First-principles data

hexagonal ZnHf3N2 [P63/mmc]; r2SCAN; volume of the conventional unit cell 169.7 Å³; number of formula units Z 2
monoclinic AsS2 [C2]; LDA (remark: doubtful: it relaxed to a cell whose proportions differ from the given one's by over 8%); volume of the conventional unit cell (24 atoms) 481.0 Å³
tetragonal Mg5Pd [P4/mmm]; optB88-vdW (remark: doubtful: it relaxed to a cell whose proportions differ from the given one's by over 8%); volume of the conventional unit cell (6 atoms) 120.3 Å³
trigonal Hf4In2BO [P-3m1]; PBEsol; volume of the conventional unit cell 140.4 Å³; number of formula units Z 1
orthorhombic Ba2ZrTiO6 [Amm2]; SevenNet-l3i5+D3(BJ) (machine-learned potential); volume of the conventional unit cell 285.9 Å³; number of formula units Z 2; volume per atom 14.30 Å³
monoclinic MgTaBO5 [C2/c]; PBE; volume of the conventional unit cell (32 atoms) 339.5 Å³; volume per atom 10.61 Å³
orthorhombic GaAl3PAs3 [Pmm2]; MS2; volume of the conventional unit cell 178.7 Å³; number of formula units Z 1
cubic Ca6In2ON [Fm-3m]; r2SCAN; volume of the conventional unit cell 937.6 Å³; number of atoms in the cell 40